Formula, Space group, Theory, Magnetic moment per formula unit [μB]
Ca2AlTaO6, P2_1/c, PBE, 0.00